Cs2As4O7 in C2, no. 5 | r2SCAN | volume of the conventional unit cell 553.5 Å³ | number of formula units Z 2
Cs2MnI6 in Fm-3m, no. 225 | MS0 | volume of the conventional unit cell 1577 Å³ | number of atoms in the cell 36
Bi2Te2S in R-3m | PBE+D3(BJ) | volume of the conventional unit cell (hexagonal axes) 456.9 Å³ | number of formula units Z 3 | volume per atom 30.46 Å³
La2ZnO3S in R3m | r2SCAN | volume of the conventional unit cell (hexagonal axes) 376.3 Å³ | number of formula units Z 3
SrAgPtSi2 in I-4m2, no. 119 | HSE06 | volume of the conventional unit cell 190.6 Å³ | number of formula units Z 2
AgSbSe2 in C2/c, no. 15 | r2SCAN | volume of the conventional unit cell (32 atoms) 855.0 Å³ | volume per atom 26.72 Å³
chalcopyrite BeSnP2 | HSE06 | volume of the conventional unit cell (Z = 4) 315.2 Å³
rock-salt VN in Fm-3m, no. 225 | SCAN | volume of the conventional unit cell 71.52 Å³ | number of formula units Z 4
PdNiCuSb in Pmmm | HSE06 | volume of the conventional unit cell 57.78 Å³ | number of formula units Z 1
CoPt2Si3 in P2_1/m, no. 11 | BEEF-vdW | volume of the conventional unit cell 164.3 Å³ | number of formula units Z 2 | volume per atom 13.69 Å³
Sr2AgAuO4 in C2/m, no. 12 | OFR2 | volume of the conventional unit cell (16 atoms) 246.8 Å³
In5GaP2Sb4 in Cm | PET-MAD-S 1.6 (machine-learned potential) | volume of the conventional unit cell 733.3 Å³ | number of formula units Z 2
BiVO2(SeO3)2 in P2_1/c, no. 14 | LDA | volume of the conventional unit cell (96 atoms) 1246 Å³
thortveitite-type Cd2As2O7 in C2/m | MACE-MPA-0+D3(BJ) (machine-learned potential) | volume of the conventional unit cell 312.0 Å³ | number of formula units Z 2
AgCu3Al6 in P3m1, no. 156 | r2SCAN | volume of the conventional unit cell (Z = 1) 152.8 Å³
Ca4Bi2S in Fmmm, no. 69 | MACE-MPA-0 (machine-learned potential) | volume of the conventional unit cell 907.2 Å³ | number of formula units Z 4 | volume per atom 32.40 Å³
Ca3Mg5F16 in P2/c, no. 13 | r²SCAN+rVV10 | volume of the conventional unit cell 564.0 Å³ | number of atoms in the cell 48
ZnCuW2S8 in C2, no. 5 | r²SCAN+rVV10 | volume of the conventional unit cell 505.6 Å³ | number of formula units Z 2 | volume per atom 21.07 Å³
inverse Heusler Fe2RhGe | r2SCAN | volume of the conventional unit cell (16 atoms) 203.2 Å³ | volume per atom 12.70 Å³
Ru2MoCN2 in P3m1, no. 156 | PET-MAD-S 1.6 (machine-learned potential) | volume of the conventional unit cell (Z = 1) 62.22 Å³
Pb3SnTi2O9 in Pm, no. 6 | PBEsol | volume of the conventional unit cell (15 atoms) 193.6 Å³
Y2IrPd3Ge4 in P4mm, no. 99 | r2SCAN | volume of the conventional unit cell (Z = 1) 182.0 Å³
Pb3Zr2TiO9 in Pm, no. 6 | r2SCAN | volume of the conventional unit cell (Z = 1) 211.2 Å³
Mg3Zn2O5 in R-3m, no. 166 | rigid-ion Morse (force field) | volume of the conventional unit cell (hexagonal axes) 280.0 Å³ | number of formula units Z 3